SevenNet-0 (machine-learned potential) run on TiMnInC [#186] finished: cell volume = 105.9 Å³, number of atoms in the cell = 8
GGA-PBEsol run on TiCo3Al2 [P-3m1] finished: cell volume = 70.18 Å³, number of atoms in the cell = 6
DFT-LDA run on IrCu3Al2 [Cmmm] finished: cell volume = 150.2 Å³, number of formula units Z = 2, volume per atom = 12.52 Å³
GGA-PBEsol run on BaPt2Cd [R-3m] finished: cell volume (hexagonal axes) = 302.6 Å³, number of formula units Z = 3
PET-MAD-S 1.6 (machine-learned potential) run on NaYF4 [R-3m] finished: cell volume (hexagonal axes) = 248.5 Å³, number of formula units Z = 3, volume per atom = 13.81 Å³
r2SCAN+rVV10 run on iron ditelluride [#62] finished: cell volume (Z = 8) = 515.5 Å³
r2SCAN+rVV10 run on PbSiTe₃ [#162] finished: cell volume (Z = 2) = 323.3 Å³
CHGNet 0.3.0 (machine-learned potential) run on aluminium antimonide [#123] finished: cell volume = 45.64 Å³, number of formula units Z = 1, volume per atom = 22.82 Å³